formula  space group  theory  result
CaF<sub>7</sub>InMn  #15  PBE+U  volume of the unit cell (40 atoms) 617.2 Å³
Si<sub>3</sub>Sn<sub>5</sub>  #156  PBEsol  volume of the unit cell 458.7 Å³; number of formula units Z 2
ordered Si<sub>0.5</sub>Ge<sub>0.125</sub>Sn<sub>0.375</sub>  #8  SevenNet-l3i5 (machine-learned potential)  unit cell volume (16 atoms) 414.6 Å³
LiZnAs (lithium zinc arsenide)  #186  PBEsol  conventional cell volume (Z = 2) 98.02 Å³
chalcopyrite ZnSnAs2  I-42d  r2SCAN+D3  volume of the conventional unit cell (16 atoms) 398.1 Å³
Cd3PbS4  Pm-3m  HSE06  unit cell volume (Z = 1) 175.0 Å³
BaGa<sub>5</sub>  #191  r2SCAN  unit cell volume (Z = 1) 134.5 Å³
As<sub>3</sub>Cd<sub>3</sub>GaIn<sub>2</sub>S<sub>3</sub>  #8  MACE-MPA-0 (machine-learned potential)  unit cell volume (24 atoms) 650.1 Å³; volume per atom 27.09 Å³